DFT results

We ran PBEsol on Ta7Co [Pm-3] and found that its cell volume (8 atoms) is 135.8 Å³ and its volume per atom is 16.98 Å³. When carborundum (SiC) [P6_3/mmc] is calculated with non-SCC DFTB (tight binding), the cell volume (Z = 2) is 46.02 Å³ and the volume per atom is 11.51 Å³.